Simulation summary

When CdBeO2 (I-42d) is calculated with HSE06 hybrid DFT, the cell volume is 165.6 Å³, the number of formula units Z is 4 and the volume per atom is 10.35 Å³.
When chalcopyrite AGS (I-42d, tetragonal) is calculated with SevenNet-l3i5 (machine-learned potential), the volume of the unit cell (Z = 4) is 355.1 Å³.
When orthorhombic Pd1 Pt1 Si2 Ti2 (Pmn2₁, orthorhombic) is calculated with r2SCAN meta-GGA, the volume of the conventional unit cell is 176.9 Å³ and the number of atoms in the cell is 12.
When hexagonal Mo1 Te6 V2 (P-6m2, hexagonal) is calculated with rev-vdW-DF2, the cell volume V is 234.2 Å³ and the number of atoms in the cell is 9.